With r2SCAN, we obtain for NaO₂Sb in No. 15 a molar heat capacity at constant volume at 50 K of 24.8 J/(mol K), a molar heat capacity at constant volume at 100 K of 46.8 J/(mol K), a molar heat capacity at constant volume at 200 K of 71.6 J/(mol K), a molar heat capacity at constant volume at 298 K of 83.6 J/(mol K), a molar heat capacity at constant volume at 600 K of 94.8 J/(mol K) and a molar heat capacity at constant volume at 1000 K of 98.0 J/(mol K). With r2SCAN, we obtain for In₅MgSc₆ in No. 71 an E above hull of 28 meV/atom, an atomisation energy per atom of 3.63 eV/atom, an electronic DOS g(E_F) of 0.58 per eV per atom, a γ_bare of 16.6 mJ/(mol K²) and a mass density of 5.39 g/cc. With r2SCAN, we obtain for Ni₂TiZr₂ in No. 127 an E above hull of 78 meV/atom, an atomisation energy per atom of 5.37 eV/atom, an electronic DOS g(E_F) of 1.02 per eV per atom, a γ_bare of 12.05 mJ/(mol K²) and a mass density of 6.91 g/cc. Calculations on PrMgPt in P-62m with r2SCAN yield a molar heat capacity at constant volume at 50 K of 34.2 J/(mol K), a molar heat capacity at constant volume at 100 K of 55.5 J/(mol K), a molar heat capacity at constant volume at 200 K of 68.4 J/(mol K), a molar heat capacity at constant volume at 298 K of 71.7 J/(mol K), a molar heat capacity at constant volume at 600 K of 74.1 J/(mol K) and a molar heat capacity at constant volume at 1000 K of 74.4 J/(mol K). With r2SCAN, we obtain for CaLa₂Sn₉ in No. 123 an E above hull of 19 meV/atom, an atomisation energy per atom of 3.77 eV/atom, an electronic DOS g(E_F) of 0.56 per eV per atom, a γ_bare of 15.7 mJ/(mol K²), a mass density of 7.03 g/cc and a DFT+SOC formation energy of -0.492 eV/atom. With r2SCAN, we obtain for FeNi₃Pd₆ in No. 11 an E above hull of 64 meV/atom, an atomisation energy per atom of 4.35 eV/atom, an electronic DOS g(E_F) of 0.72 per eV per atom, a γ_bare of 16.9 mJ/(mol K²) and a mass density of 10.65 g/cc. With r2SCAN, we obtain for BaGd₂O₇Sc₂ in No. 136 a vibrational entropy at 50 K of 20 J/(mol K), a vibrational entropy at 100 K of 72 J/(mol K), a vibrational entropy at 200 K of 182 J/(mol K), a vibrational entropy at 298 K of 272 J/(mol K), a vibrational entropy at 600 K of 460 J/(mol K) and a vibrational entropy at 1000 K of 607 J/(mol K). With r2SCAN, we obtain for Ag₆Mg₅Zn in No. 71 an E above hull of 5 meV/atom, an atomisation energy per atom of 2.45 eV/atom, an electronic DOS g(E_F) of 0.24 per eV per atom, a γ_bare of 6.8 mJ/(mol K²) and a mass density of 6.57 g/cc. With r2SCAN, we obtain for orthorhombic BaNb₂O₆ in No. 20 a molar heat capacity at constant volume at 50 K of 33.3 J/(mol K), a molar heat capacity at constant volume at 100 K of 78.3 J/(mol K), a molar heat capacity at constant volume at 200 K of 141.3 J/(mol K), a molar heat capacity at constant volume at 298 K of 173.7 J/(mol K), a molar heat capacity at constant volume at 600 K of 208.8 J/(mol K) and a molar heat capacity at constant volume at 1000 K of 218.7 J/(mol K). Calculations on Nb₂O₇Rh in No. 14 with PET-OMat, harmonic, on a structure that the potential relaxed and DFT didn't yield an ω_upper/ω_lower of the lowest phonon gap (MLIP, 1 if none) of 1, a zero-point energy from a machine-learned potential of 68.8 meV/atom and a vibrational entropy at 298 K from a machine-learning potential of 182 J/(mol K). Calculations on CHfTi₂ in No. 194 with PBEsol+DMFT yield an electronic specific-heat coefficient γ of 6.536 mJ/(mol K²). Calculations on InMg₂Pd₂ in No. 166 with r2SCAN yield an E above hull of 28 meV/atom, an atomisation energy per atom of 3.39 eV/atom, an electronic DOS g(E_F) of 0.34 per eV per atom, a γ_bare of 4.00 mJ/(mol K²) and a mass density of 7.22 g/cc. Calculations on Ag₃In in which Cu and Zn respectively replace 5 of 15 Ag and 2 of 5 In atoms with r2SCAN yield a volume change relative to the constituent elements of -4.89 %, a Δ_fH of -0.00259 eV/atom and a ΔE vs. competing phases of 0.047 eV/atom. With r2SCAN, we obtain for trigonal DyH₃ an E above hull of 0.0 meV/atom, an electronic DOS g(E_F) of 0.005 per eV per atom, a γ_bare of 0.044 mJ/(mol K²) and a mass density of 7.26 g/cc. Experiment gives DyH3 (hexagonal, P-3c1) a density of 7.1 g/cm³ (298 K). With r2SCAN, we obtain for Mn₂Pd₃Sn in No. 12 an E above hull of 25 meV/atom, an atomisation energy per atom of 4.18 eV/atom, an electronic DOS g(E_F) of 0.31 per eV per atom, a γ_bare of 4.38 mJ/(mol K²), a mass density of 9.56 g/cc and a DFT+SOC formation energy of -0.504 eV/atom. With r²SCAN+rVV10, we obtain for AuCsS in No. 63 a vibrational entropy at 50 K of 37.2 J/(mol K), a vibrational entropy at 100 K of 71.4 J/(mol K), a vibrational entropy at 200 K of 114.6 J/(mol K), a vibrational entropy at 298 K of 142.2 J/(mol K), a vibrational entropy at 600 K of 193.2 J/(mol K) and a vibrational entropy at 1000 K of 231.0 J/(mol K). With r²SCAN+rVV10, we obtain for a-SiO₂–Al₂O₃–Y₂O₃ (52.9 mol% SiO₂, 25.7 mol% Al₂O₃, 21.3 mol% Y₂O₃) (remark: a learned potential made the glass) a vibrational contribution to the entropy at room temperature of 1.90 k_B per atom and a ZPE of 88.0 meV/atom. Calculations on Fe₆Ge₆Sc in No. 191 with r2SCAN yield an E above hull of 0.0 meV/atom, an atomisation energy per atom of 4.46 eV/atom, an electronic DOS g(E_F) of 0.41 per eV per atom, a γ_bare of 12.7 mJ/(mol K²) and a mass density of 7.53 g/cc. With r²SCAN+rVV10, we obtain for As₃In₅Se₃ in No. 25 a molar heat capacity at constant volume at 50 K of 111 J/(mol K), a molar heat capacity at constant volume at 100 K of 192 J/(mol K), a molar heat capacity at constant volume at 200 K of 248 J/(mol K), a molar heat capacity at constant volume at 298 K of 262 J/(mol K), a molar heat capacity at constant volume at 600 K of 271 J/(mol K) and a molar heat capacity at constant volume at 1000 K of 273 J/(mol K). Calculations on Cr₂GaSe₄ in No. 227 with r2SCAN yield an E above hull of 26 meV/atom, an atomisation energy per atom of 3.62 eV/atom, an electronic DOS g(E_F) of 0.28 per eV per atom, a γ_bare of 4.62 mJ/(mol K²) and a mass density of 5.39 g/cc. Calculations on Au₂CuInTe₄ in No. 121 with r²SCAN+rVV10 yield an E above hull of 83 meV/atom, an atomisation energy per atom of 3.18 eV/atom, an electronic DOS g(E_F) of 0.56 per eV per atom, a γ_bare of 10.56 mJ/(mol K²), a mass density of 7.62 g/cc and a DFT+SOC formation energy of -0.120 eV/atom. With r²SCAN+rVV10, we obtain for Ba₂Bi₂SSc₂ in No. 139 an E above hull of 21 meV/atom, an atomisation energy per atom of 4.35 eV/atom, an electronic DOS g(E_F) of 0.92 per eV per atom, a γ_bare of 15.12 mJ/(mol K²), a mass density of 6.18 g/cc and a DFT+SOC formation energy of -1.328 eV/atom. Calculations on Ti2VC3 in Immm with r²SCAN+DMFT at 600 K with a fixed double counting yield a magnetic-ion contribution to the states at the poorer edge of the DMFT gap (0 if there is no gap or a wide band sets it) of 0.00 % and an electronic heat capacity coefficient by DMFT of 5.10 mJ/(mol K²). Calculations on FeNi₆Pt₅ in No. 71 with r2SCAN yield an E above hull of 29 meV/atom, an atomisation energy per atom of 5.23 eV/atom, an electronic DOS g(E_F) of 1.06 per eV per atom, a γ_bare of 30.1 mJ/(mol K²), a mass density of 14.9 g/cc and a DFT+SOC formation energy of -0.142 eV/atom.